[r2SCAN] CuZnSc2GaO6 (P2/m, no. 10): compression modulus = 168 GPa
[SevenNet-l3i5 (machine-learned potential)] KLaRu2O6 (P4/mmm, no. 123): compression modulus = 168 GPa
[r2SCAN] Ba3In2O5Te (P4/mmm, no. 123): compression modulus = 77 GPa
[PET-OMat-S (machine-learned potential)] Pb3Cd2Te5 (R-3m): compression modulus = 39 GPa